According to r2SCAN+U, Li4WO5 (P-1) has a M_tot of 0.00 μB per formula unit.